When thallium(I) trithiocarbonate in C2/c is calculated with HSE06, the electronic dielectric constant is 6.76, the refr. index is 2.60, the optical birefringence is 0.299, the R (below Eg) is 0.198 and the electronic polarizability αe is 22.3 Å³ per formula unit.

When Hg4CdF12 in I4/mmm is calculated with r²SCAN, the mean Hg Bader volume is 17.5 Å3, the mean Cd Bader volume is 13.8 Å3 and the mean F Bader volume is 15.1 Å3.

We ran r²SCAN+rVV10 on β-FeSe in P4/nmm and found that its one-dimensional rms displacement of Fe atoms at 0 K is 0.047 Å and its one-dimensional rms displacement of Se atoms at 0 K is 0.044 Å.

We ran r²SCAN on Sr4Pd2Al3 in C2/m and found that its second-order elastic constant C11 is 45.1 GPa, its second-order elastic constant C12 is 29.9 GPa, its second-order elastic constant C13 is 21.2 GPa, its second-order elastic constant C22 is 66.9 GPa, its second-order elastic constant C23 is 24.7 GPa and its second-order elastic constant C33 is 52.2 GPa.

We ran r²SCAN on SrCaRu2Si2 in P4mm and found that its mean Sr Bader volume is 21.5 Å3, its mean Ca Bader volume is 16.2 Å3, its mean Ru Bader volume is 20.7 Å3 and its mean Si Bader volume is 24.9 Å3.

When Fe4Pt3Pd in Pmmm is calculated with r²SCAN+SOC, the net magnetic moment μ is 1.76 μB per atom.

We ran r²SCAN on WIr3 in Pmmn and found that its imaginary part of the interband dielectric function at 0.5 eV is 48, its imaginary part of the interband dielectric function at 0.75 eV is 37, its imaginary part of the interband dielectric function at 1 eV is 31, its imaginary part of the interband dielectric function at 1.25 eV is 39, its imaginary part of the interband dielectric function at 1.5 eV is 41 and its imaginary part of the interband dielectric function at 2 eV is 38.

When Hf2Nb2C3 in C2/m is calculated with r²SCAN, the CIELAB lightness is 72, the redness (a*) is 3, the b* (CIELAB color) is 3 and the CIELAB chroma C* is 4.

We ran r²SCAN+rVV10 on C4H8GeO8 in P21/c and found that its second-order elastic constant C46 is 6.4 GPa.

When C16H6Cl2N4 in P21/c is calculated with HSE06, the theoretical energy band gap is 2.17 eV.

When TiNiPdAu in I-4m2 is calculated with r²SCAN (remark: metallic, and in good metals electrons carry most of the heat), the Wiedemann–Franz estimate of κe at room temperature is 66 W m⁻¹ K⁻¹, the ratio of bulk to shear moduli (K/G) is 2.77, the longitudinal speed of sound is 4.91 km s⁻¹, the transverse acoustic velocity is 2.42 km s⁻¹, the average speed of sound is 2.72 km s⁻¹, the Debye temp. is 333 K and the minimum lattice thermal conductivity is 0.92 W m⁻¹ K⁻¹.

When zinc metagermanate ilmenite (+1.5% biaxial strain in the (11-20) plane) is calculated with PBEsol, the total (electronic + ionic) dielectric constant is 16.5.

When MgHf2Os in Fm-3m is calculated with r²SCAN, the theoretical density is 12.85 g/cm³, the E_compound − E_competing phases is 106 meV/atom, the cohesion energy is 5.92 eV per atom and the total DOS at the Fermi energy is 0.42 per eV per atom.

We ran r²SCAN on LaZrPd2 in P4/mmm and found that its mean net atomic charge of La from Bader analysis is 1.22 e, its mean net atomic charge of Zr from Bader analysis is 1.66 e and its mean net atomic charge of Pd from Bader analysis is -1.44 e.

When Pd6Sn2Sb in P-62m is calculated with r²SCAN, the bulk modulus B0 is 139 GPa.

When BAs (110)/SnO2 (110) is calculated with r²SCAN+rVV10 with HSE06 band edges, the valence band step from SnO2 to BAs is 2.75 eV and the conduction band step from SnO2 to BAs is 1.65 eV.

When Ba2IrO4 in I4/mmm (-1% uniaxial strain along [110]) is calculated with PBEsol, the lowest Γ-point phonon frequency excluding acoustic modes (imaginary reported as negative) is 92.94 cm-1.

We ran r²SCAN+rVV10 on MnAlTe4 in P2/m and found that its Al quadrupolar coupling constant CQ (absolute value) is 0.615 MHz and its highest-frequency Al NQR line is 0.183 MHz.

We ran r²SCAN on In2NpSbO8 in Cmmm and found that its conduction-band effective mass is 2.20 m₀.

When NpOCl2 in Immm is calculated with r²SCAN+rVV10, the me*[010] is 7.5 m₀ and the effective electron mass in the a direction is 9.0 m₀.

We ran r²SCAN+rVV10 on C32H32N2O3 in C2 and found that its energy above the convex hull is 144 meV/atom, its cohesion energy is 5.05 eV per atom and its theoretical density is 1.36 g/cm³.

We ran HSE06 on LaRuIrAsP in C222 and found that its near-Fermi-level density of states (DOS, window half-width ≈ 0.2 eV) is 0.296 states/eV per atom.

We ran HSE06 on Si→S substitution at the TiSi(001)/Si(111) junction interface (1.95×10¹⁴ per cm²) (remark: the contact is strongly strained; a lone dopant may differ; an idealized interface; the same calculation in r2SCAN failed its lab check) and found that its impurity segregation energy (interface minus bulk TiSi) is -1.09 eV.

When Cs2U3PuO12 in R-3m is calculated with r²SCAN+U, the magnitude of the Pu spin magnetic moment with spin-orbit coupling is 3.35 μB and the net spin magnetic moment including spin–orbit interaction is 3.82 μB per formula unit.

We ran r²SCAN on MgPdIn4 in I4/mcm and found that its dNN(Mg–Pd) is 2.76 Å and its dNN(Pd–In) is 2.90 Å.

We ran HSE06 on an ytterbium-for-aluminum substitution in amorphous O60Al40 (mean over sites) (remark: this method missed its lab check; a learned potential made the glass) and found that its vertical level position in the gap measured from EV, charge change +1 to 0 is 2.48 eV, its energy separation from the vertical +1 → 0 level up to the conduction band edge is 2.94 eV, its vertical level position in the gap measured from EV, charge change -1 to 0 is 3.39 eV and its energy separation from the vertical -1 → 0 level up to the conduction band edge is 2.08 eV.

When AuSn4As2 in P-1 is calculated with r²SCAN+rVV10, the second-order elastic constant C24 is 2.8 GPa, the second-order elastic constant C25 is 0.1 GPa, the second-order elastic constant C26 is -1.5 GPa, the second-order elastic constant C34 is 1.9 GPa, the second-order elastic constant C35 is 0.8 GPa and the second-order elastic constant C36 is 5.4 GPa.

We ran HSE06 on Ge vacancy in Ge3N4 in P31c (site 6c at 0.09 0.83 0.3) and found that its (2−/4−) transition level above the valence band is 3.07 eV and its (2−/4−) transition level below the conduction band is 0.73 eV.

When CaHgO2 in P63/mmc is calculated with MS0, the V/N is 17.7 Å³ per atom.

When Ba3CaAl8 in R3m is calculated with r²SCAN, the R(450 nm) is 58 %, the R(550 nm) is 59 %, the R(633 nm) is 63 % and the R(650 nm) is 64 %.

We ran r²SCAN on GdY17Ga6O36 in P1 and found that its V/N is 13.3 Å³ per atom.

When RbAgSe4 in P212121 is calculated with r²SCAN+rVV10, the Rb-site Vzz is -2.43 ×10²¹ V/m², the η of the EFG at Rb is 0.54, the Rb quadrupolar coupling constant CQ (absolute value) is 7.84 MHz, the highest-frequency Rb NQR line is 4.11 MHz, the Ag-site Vzz is -4.78 ×10²¹ V/m² and the η of the EFG at Ag is 0.97.